Computed values

With PBEsol, we obtain for rock-salt scandium antimonide (ε_biax = +0.5% in the (110) plane) a minimum optical phonon frequency ω_min at the Γ point (imaginary modes negative) of 214.9 cm⁻¹, an electron-phonon coupling constant λ of 0.117 and an electronic mean free path at T = 300 K of 25.30 nm.
Calculations on zirconium silicon telluride (P4/nmm, no. 129) (wavelength: 633, thickness: 10) with PBE yield a minimum principal-axis plasma energy ħω_p,min of 1.16 eV, a R(633 nm) of 38 %, a −ε_1/ε_2 at 633 nm of 0.00, a perceptual lightness L* of 71, an a* (redness/greenness) of -4 and a color coordinate b* of 0.00.